Computed values

crystal & functional & remark & Allen-Feldman thermal conductivity at 300 K [W/m-K] & heat diffusivity at 300 K [mm²/s] \\
\hline
a-SiN₀.₃₃₃ (2.549 g/cc) & r²SCAN+rVV10 & a learned potential made the glass; this method failed its lab check; its conductivities tend to be low & 0.820 & 0.451 \\
amorphous Ta74Hf26 oxide & r²SCAN+rVV10 & a learned potential made the glass; this method failed its lab check; its conductivities tend to be low & 0.718 & 0.313 \\
amorphous As50Ge20Se30 & r²SCAN+rVV10 & a learned potential made the glass; this method failed its lab check; its conductivities tend to be low & 0.169 & 0.116 \\
a-HZO (Hf:Zr = 82:18) & r²SCAN+rVV10 & a learned potential made the glass; this method failed its lab check; its conductivities tend to be low & 0.890 & 0.347 \\